{"compound": "Hg₂Sn₂Bi₃As", "space_group": "C2, no. 5", "method": "optB86b-vdW", "DOS within ~0.4 eV of EF [states/eV per atom]": 0.208}
{"compound": "Rh₄NiPtAl₆", "space_group": "P4/mmm, no. 123", "method": "WC", "DOS within ~0.4 eV of EF [states/eV per atom]": 0.362}
{"compound": "IrPtGe", "space_group": "F4̄3m, no. 216", "system": "nickel at the platinum position, 1/8 substitution", "method": "BEEF-vdW", "DOS within ~0.4 eV of EF [states/eV per atom]": 0.384}
{"compound": "Cu₂PdSn", "space_group": "P4/mmm, no. 123", "method": "LDA", "DOS within ~0.4 eV of EF [states/eV per atom]": 0.380, "energy of mixing ΔE_mix (reference states: Pd₃Sn and Cu₃Sn, both in space group Pm3̄m) [meV per atom]": -31.91}
{"compound": "ordered Sn₀.₂₅Ge₀.₇₅", "space_group": "R3̄m, no. 166", "system": "aluminum at the germanium position (site 3 of 3), with 4.17% aluminum", "method": "HSE06", "DOS within ~0.4 eV of EF [states/eV per atom]": 0.102}
{"compound": "SrNiGe₃", "space_group": "I4mm, no. 107", "method": "HISS", "DOS within ~0.4 eV of EF [states/eV per atom]": 0.255}
{"compound": "1T-NbS₂", "space_group": "P3̄m1, no. 164", "system": "bismuth at the sulfur position, 1/18 substitution", "method": "LDA", "DOS within ~0.4 eV of EF [states/eV per atom]": 0.492}
{"compound": "TaS₂", "space_group": "R3̄m, no. 166", "system": "bismuth at the sulfur position (site 1 of 2), 1/16 substitution", "method": "rVV10", "DOS within ~0.4 eV of EF [states/eV per atom]": 0.507}
{"compound": "SrMgAgSn2", "space_group": "F222", "method": "r2SCAN", "DOS within ~0.4 eV of EF [states/eV per atom]": 0.221}
{"compound": "Sr₄Mg₃Al", "space_group": "P4/mmm, no. 123", "system": "neutral interstitial aluminum, 32-atom supercell", "method": "HSE06", "DOS within ~0.4 eV of EF [states/eV per atom]": 0.624}
{"compound": "LaYPt₄Ni₆", "space_group": "Immm, no. 71", "system": "ferromagnetic", "method": "PBEsol", "DOS within ~0.4 eV of EF [states/eV per atom]": 1.040, "spin polarisation of the electronic states near the Fermi level [%]": -15.35, "maximum local spin moment [μB]": 0.280}
{"compound": "Gd2Ir3Rh3C2", "space_group": "R-3m", "system": "2 + 2 superlattice", "method": "r2SCAN", "DOS within ~0.4 eV of EF [states/eV per atom]": 0.360, "spin polarisation of the electronic states near the Fermi level [%]": 0.94, "maximum local spin moment [μB]": 6.795}
{"compound": "Zr₄GaSnN₂", "space_group": "P6̄m2, no. 187", "system": "neutral tin vacancy defect, 32-atom supercell", "method": "mBEEF", "DOS within ~0.4 eV of EF [states/eV per atom]": 0.436}
{"compound": "PuP", "space_group": "Fm-3m", "method": "r2SCAN", "DOS within ~0.4 eV of EF [states/eV per atom]": 1.595, "spin polarisation of the electronic states near the Fermi level [%]": 97.32, "highest Γ-point phonon frequency of the simulation cell [cm-1]": 242.7, "maximum local spin moment [μB]": 4.692, "measured": "ordered moment 0.77 μB (NaCl type, for Pu, neutron diffraction)"}
{"compound": "BaSrCd3Hg", "space_group": "R3m", "method": "PBEsol", "DOS within ~0.4 eV of EF [states/eV per atom]": 0.666, "energy of mixing ΔE_mix (reference states: BaSrHg₄ and BaSrCd₄, both in space group F4̄3m) [meV per atom]": -9.657}
{"compound": "Sc₂Nb₂O₇", "space_group": "C2/m, no. 12", "method": "PBEsol", "DOS within ~0.4 eV of EF [states/eV per atom]": 0.279, "arithmetic mean of the Voigt and Reuss shear moduli [GPa]": 48.20, "E_VRH [GPa]": 129.2, "highest Γ-point phonon frequency of the simulation cell [cm-1]": 760.6, "ν (Hill average)": 0.340, "speed of sound (longitudinal, polycrystalline) [km s⁻¹]": 6.793}
{"compound": "SrLa5In6", "space_group": "Immm", "system": "neutral In interstitial, 24-atom cell", "method": "BLYP", "DOS within ~0.4 eV of EF [states/eV per atom]": 0.790}
{"compound": "Ba₂MgRuO₆", "space_group": "Fm3̄m, no. 225", "system": "tin at the magnesium position, 1/4 substitution", "method": "PBEsol", "remark": "not the ground state", "DOS within ~0.4 eV of EF [states/eV per atom]": 0.332, "spin polarisation of the electronic states near the Fermi level [%]": 61.95, "total spin magnetic moment of the cell [μB]": 9.898, "maximum local spin moment [μB]": 1.294}
{"compound": "Mg₆TiNb₂Pb₃", "space_group": "C2/m, no. 12", "method": "OFR2", "DOS within ~0.4 eV of EF [states/eV per atom]": 0.621, "energy of mixing ΔE_mix (reference states: Mg₂TiPb and Mg₂NbPb, both in space group P4/mmm) [meV per atom]": -2.558}
{"compound": "L12 FePd3", "space_group": "Pm-3m", "system": "W substituting for Fe, 1 in 8", "method": "PBEsol", "DOS within ~0.4 eV of EF [states/eV per atom]": 1.033, "spin polarisation of the electronic states near the Fermi level [%]": -45.52, "total spin magnetic moment of the cell [μB]": 30.66, "maximum local spin moment [μB]": 3.399}
{"compound": "IrNi₃Ag₆Al₂", "space_group": "P3m1, no. 156", "system": "in the unit cell of IrNi₃Cu₆Al₂", "method": "LDA", "DOS within ~0.4 eV of EF [states/eV per atom]": 0.450}
{"compound": "SrGaB2S2O4", "space_group": "P-1", "method": "r2SCAN", "DOS within ~0.4 eV of EF [states/eV per atom]": 0.085, "highest Γ-point phonon frequency of the simulation cell [cm-1]": 1407}
{"compound": "anti-ThCr2Si2-type La₂BiO₂", "system": "magnesium at the bismuth position, with 11.1% magnesium", "method": "rev-vdW-DF2", "remark": "doubtful: the k-mesh, or the interpolation on it, may be too coarse", "DOS within ~0.4 eV of EF [states/eV per atom]": 0.185}
{"compound": "TiNi₅Si", "space_group": "P4/mmm, no. 123", "system": "cobalt at the nickel position (12-fold site), 1/20 substitution", "method": "PBEsol", "DOS within ~0.4 eV of EF [states/eV per atom]": 0.231}
{"compound": "KUCuS₃", "space_group": "Cmcm, no. 63", "system": "under uniaxial strain of +0.5% in the [001] direction", "method": "AM05", "DOS within ~0.4 eV of EF [states/eV per atom]": 1.015, "spin polarisation of the electronic states near the Fermi level [%]": 97.46, "maximum local spin moment [μB]": 1.976}
{"compound": "MoCoRh₅Ga", "space_group": "Pmmm, no. 47", "method": "PBEsol+SOC", "DOS within ~0.4 eV of EF [states/eV per atom]": 0.885}
{"compound": "UPt₂In", "space_group": "I4/mmm, no. 139", "system": "+2% (001) biaxial strain", "method": "OFR2", "DOS within ~0.4 eV of EF [states/eV per atom]": 1.235, "maximum local spin moment [μB]": 1.873}
{"compound": "Al₆NPAs₄", "space_group": "Pm, no. 6", "method": "PBEsol", "DOS within ~0.4 eV of EF [states/eV per atom]": 0.034}
{"compound": "Sn3Ge8Si", "space_group": "Pmm2", "method": "PBEsol", "DOS within ~0.4 eV of EF [states/eV per atom]": 0.091}
{"compound": "Hf₂ZrNbS₈", "space_group": "P3m1, no. 156", "system": "under uniaxial strain of -0.8% in the [11̄00] direction", "method": "optB88-vdW", "DOS within ~0.4 eV of EF [states/eV per atom]": 0.235}
{"compound": "Sc5Al3", "space_group": "C2/m", "system": "Zn substituting for Al (next to 12 Sc), 1 in 12", "method": "r2SCAN+SOC", "DOS within ~0.4 eV of EF [states/eV per atom]": 0.947}
{"compound": "MgLaGa₂Al", "space_group": "I4̄m2, no. 119", "method": "LDA", "DOS within ~0.4 eV of EF [states/eV per atom]": 0.407}